Simulation summary

damiaoite (PtIn2), +0.75% uniaxial deformation along [110] by DFT-PBEsol → softest optical mode frequency at q = 0 (negative if unstable) 136.8 cm^-1
tetragonal LaCo2Ge2 in I4/mmm by HSE12 → softest optical mode frequency at q = 0 (negative if unstable) 137.9 cm^-1